{"compound": "C6H6In2F2O4", "space_group": "No. 2", "method": "HSE06+D3", "remark": "doubtful", "hole effective mass (harmonic mean over directions) [m₀]": 4.223}
{"compound": "Hf2MgN4Zr", "space_group": "No. 74", "method": "r²SCAN", "N(E_F) including spin-orbit coupling [per eV per atom]": 0.21, "cohesive energy including spin-orbit coupling [eV/atom]": 6.60}
{"compound": "SrO3", "space_group": "Aea2", "method": "r²SCAN", "crystal density [g/cc]": 3.95, "energy above the lowest-energy combination of other phases [meV per atom]": 71, "atomization energy per atom [eV/atom]": 4.09}
{"compound": "interface between crystalline AuRu and a-HfO2, with 4.5 interfacial O atoms per nm²", "method": "r²SCAN", "remark": "a learned potential made the glass", "metal work function after separation from the dielectric [eV]": 5.810, "work per unit area to separate the interface without relaxation [J/m^2]": 2.037}
{"compound": "Mn(SO4)2·2H2O", "space_group": "No. 2", "method": "r2SCAN+U+rVV10", "m_h* (3° from a) [m₀]": 3.7, "hole effective mass at 14° from the normal to the ab plane [m₀]": 34}
{"compound": "SrCo3Ge2", "space_group": "P63/mmc", "method": "r²SCAN", "unscreened Drude plasma frequency ħω_p [eV]": 3.44, "smallest principal value of unscreened ħω_p [eV]": 1.21, "lowest plasmon energy [eV]": 14.83, "localized surface plasmon resonance quality factor −ε_1/ε_2 at 633 nm": 0.23, "solar-weighted absorptance of an optically thick sample [%]": 45, "T_vis of a 10 nm film [%]": 38}
{"compound": "Ta4Co5As5", "space_group": "I-4", "system": "interstitial H", "method": "HSE06", "transition level (+/-) above E_v [eV]": 1.55, "transition level (+/-) below E_c [eV]": 0.34}
{"compound": "(0001) Cu3Pt surface", "space_group": "No. 194", "system": "4.2 Å film", "method": "HSE06", "remark": "doubtful", "work function [eV]": 4.99}
{"compound": "Co4FeNiPt6", "space_group": "No. 25", "method": "GGA-PBEsol", "enthalpy of formation [eV/atom]": -0.10}
{"compound": "rutile SnO2", "space_group": "P42/mnm", "method": "PET-MAD-S 1.6+D3(BJ) (machine-learned potential)", "lowest zone-center optical phonon frequency (negative if imaginary) [cm⁻¹]": 110.5}
{"compound": "CaAg2SiSe4", "space_group": "I-42m", "method": "GGA-PBEsol", "enthalpy of formation [eV/atom]": -0.65}
{"compound": "(11-1) MoO6Si2 surface", "space_group": "No. 15", "system": "O termination above Si, from the bulk band edges", "method": "r2SCAN+U", "VBM depth below vacuum [eV]": 7.47}
{"compound": "(11-20) IO6PtRb surface", "space_group": "No. 149", "system": "10.4 Å film", "method": "TM", "surface EA [eV]": 4.94}
{"compound": "Li2Nd3In4", "space_group": "Amm2", "method": "r²SCAN", "enthalpy of formation [eV/atom]": -0.57}
{"compound": "Al0.73Si0.17Sc0.1O1.585 glass", "method": "a learned potential", "density (d) [g/cc]": 2.906, "atom density [atoms/nm³]": 83.256, "⟨CN_cation⟩": 4.520}
{"compound": "Sr5In2P6", "space_group": "Pbam", "system": "(010) surface, ending in P over Sr, In and P, from the bulk band edges", "method": "HSE06", "surface EA [eV]": 2.95}
{"compound": "a-Ga0.7Hf0.3O1.65/4H-SiC interface", "method": "r2SCAN with hybrid band edges", "remark": "a learned potential made the glass; this method failed a lab check: barrier for electrons", "electron injection barrier [eV]": -0.0850}
{"compound": "(31-1) ClGdMoO4 surface", "space_group": "No. 12", "method": "r²SCAN", "surface formation energy [J/m^2]": 0.45}
{"compound": "LuNaO2", "space_group": "No. 194", "system": "at 6 GPa", "method": "N12", "volume per atom [Å³ per atom]": 12.5}
{"compound": "HgCd4Se5", "space_group": "R3m", "method": "r2SCAN+rVV10", "remark": "without LO-TO splitting", "ω_max(Γ) [cm⁻¹]": 199}
{"compound": "CuLa3Se7Sn", "space_group": "No. 173", "method": "r2SCAN and r2SCAN+rVV10", "highest longitudinal-optic (LO) polar mode frequency [cm⁻¹]": 269}
{"compound": "InNiPdZn", "space_group": "No. 216", "method": "r²SCAN", "enthalpy of formation [eV/atom]": -0.32}
{"compound": "LiO3Ru", "space_group": "No. 47", "method": "MACE-MPA-0 (machine-learned potential)", "enthalpy of formation [eV/atom]": -1.28}
{"compound": "AsGaO2SiY2Zn", "space_group": "No. 160", "method": "r2SCAN+rVV10", "rigidity modulus [GPa]": 54, "modulus of elasticity in tension [GPa]": 136}